First-principles data

Compound & Symmetry & Theory & Remark & Net moment [μB/formula unit] \\
\hline
GaLiMgTe$_3$ & I-42d & r2SCAN+rVV10 & - & 0.00 \\
Cr$_2$O$_6$Sb & P2$_1$ & r2SCAN+U & - & 5.00 \\
CoMo$_6$Rh & Pm-3 & r²SCAN & another spin order may be lower & 2.72 \\
Ag$_{14}$CoNi & Cmmm & HSE & another spin order may be lower & 1.83 \\
Hf$_2$LuO$_8$Ta & Cmc2$_1$ & GGA-PBEsol & - & 0.00 \\
AsCsHgS$_4$ & I-4 & r2SCAN+rVV10 & - & 0.00 \\
FeO$_{11}$P$_3$Si & R-3c & r2SCAN+U & - & 0.00 \\
Ca$_3$O$_7$Tc$_2$ & Cmc2$_1$ & HSE & - & 0.00 \\
C$_2$SbSc$_4$ & Cmcm & r²SCAN & - & 0.00 \\
Ca$_3$MgPt$_8$ & R3m & r²SCAN & - & 0.00 \\
MgNiO2 & I41/amd & GGA-PBEsol & not the ground state & 1.73 \\
ClH$_2$I$_3$Np$_2$ & P3m1 & r2SCAN+rVV10 & - & 8.0 \\
LiIr3 & Imm2 & r²SCAN & - & 0.00 \\
CoIr$_2$Mn & I-4m2 & r²SCAN & - & 0.00 \\
FeRh & Pmma & GGA-PBEsol & not the ground state & 1.81 \\
B$_2$FeNi & Amm2 & r²SCAN & other calculations of this phase find no net moment & 1.42 \\